{"compound": "mitrofanovite Pt3Te4", "method": "vdW-DF-cx", "magnetic moment per formula unit [μB]": 0.00}
{"compound": "tetragonal Na2RuF6", "space_group": "P42/mnm, no. 136", "method": "r2SCAN", "remark": "the magnetic order is undecided", "magnetic moment per formula unit [μB]": 0.00}
{"compound": "Tl2SrSe2", "space_group": "R-3m", "method": "r2SCAN", "magnetic moment per formula unit [μB]": 0.00}
{"compound": "CoPtCu", "space_group": "I4mm", "method": "PBEsol", "remark": "another spin order may be lower", "magnetic moment per formula unit [μB]": 2.20}